At the r2SCAN+U and HSE06 level, cubic Rb2MnF6 shows a highest polar longitudinal frequency of 676 cm-1.

At the r²SCAN level, Ca2ScAlSe5 (Cmc21) shows an energy above hull of 34 meV/atom, a cohesive energy of 4.55 eV/atom and a density of 4.17 g/cm³.

According to r²SCAN, a sheet of Pt3TaTeSe7 (remark: doubtful) has a work function of 4.71 eV.

According to r2SCAN+rVV10, WMo3Se4S4 (P3m1) has an energy above hull of 29 meV/atom, a cohesive energy of 4.95 eV/atom, a density of 6.56 g/cm³ and a formation energy with spin-orbit coupling of -0.818 eV/atom.